r2SCAN with HSE06 band edges predicts that C on Sn's site in half-Heusler TaCoSn [F-43m] (in the growth that favours it most) (remark: further charges may be stable) has a defect formation energy with E$_{F}$ halfway between the VBM and CBM of 5.17 eV.
r2SCAN with HSE06 band edges predicts that a selenium vacancy defect (VSe) in ordered ZnSe$_{0.5}$S$_{0.5}$ [R3m, no. 160] (in the growth regime where the defect forms most readily) has a defect formation energy with E$_{F}$ halfway between the VBM and CBM of 1.99 eV.
r2SCAN+rVV10 with HSE06 band edges gives a lithium substitutional on cadmium (LiCd) in HgCd$_{2}$Te$_{2}$Se [Cmc2$_{1}$, no. 36] (in the growth regime where the defect forms most readily) a defect formation energy with E$_{F}$ halfway between the VBM and CBM of 0.46 eV.
r2SCAN with HSE06 band edges predicts that a sulfur-on-zinc antisite defect (SZn) in 6H-zinc sulfide (Wyckoff 2a (0, 0, 0), at the chemical potential limit that most favors the defect) has a defect formation energy with E$_{F}$ halfway between the VBM and CBM of 2.35 eV.
r2SCAN+rVV10 with HSE06 band edges gives an arsenic substitutional on germanium (AsGe) in Ge$_{2}$SiS$_{4}$ [P2$_{1}$/c, no. 14] (4e site at (0.03, 0.17, 0.28), most favorable growth conditions for the defect) (remark: further charges may be stable) a defect formation energy with E$_{F}$ halfway between the VBM and CBM of 1.11 eV.
r2SCAN with HSE06 band edges predicts that a germanium substitutional on phosphorus (GeP) in Au$_{3}$SnP$_{7}$ [P2$_{1}$/m, no. 11] (2e site at (0.26, 0.25, 0.71), most favorable growth conditions for the defect) has a defect formation energy with E$_{F}$ halfway between the VBM and CBM of 0.29 eV.
r2SCAN with HSE06 band edges gives a ruthenium interstitial ($\mathrm{Ru_{i}}$) in rhombohedral yttrium oxyfluoride (in the growth regime where the defect forms most readily) a defect formation energy with E$_{F}$ halfway between the VBM and CBM of 4.98 eV.
r2SCAN with HSE06 band edges gives a silicon vacancy defect (VSi) in Ca$_{4}$Si$_{2}$O$_{7}$F$_{2}$ [P2$_{1}$/c, no. 14] (4e site at (0.23, 0.19, 0.63), most favorable growth conditions for the defect) a defect formation energy with E$_{F}$ halfway between the VBM and CBM of 4.75 eV.